Zn2Ga2O5 (R3m, #160) by DFT (r2SCAN) => static dielectric constant 12.2